At the r²SCAN level, Gd<sub>16</sub>Ir<sub>4</sub>In<sub>4</sub>O (No. 216) shows a magnetization of 0.28 T and a P(E<sub>F</sub>) of 3 %.
At the HSE level, Sr<sub>4</sub>PtO<sub>6</sub> (No. 167) shows a calculated minimum vertical gap between the valence and conduction bands of 3.96 eV.
According to r²SCAN, HfZrTiPd<sub>4</sub>P<sub>4</sub> (No. 6) has an electric field gradient V<sub>zz</sub> at Hf of 10.6 ×10²¹ V/m², an electric field gradient asymmetry η at the hafnium nucleus of 0.71, a Hf quadrupolar coupling constant C<sub>Q</sub> (absolute value) of 862 MHz, a maximum hafnium nuclear quadrupole resonance (NQR) frequency of 175 MHz, an electric field gradient V<sub>zz</sub> at Zr of -2.83 ×10²¹ V/m² and an electric field gradient asymmetry η at the zirconium nucleus of 0.32.
At the WC level, Pb<sub>2</sub>CdSnTe<sub>4</sub> (No. 10) shows an average volume per atom of 31.7 Å³ per atom.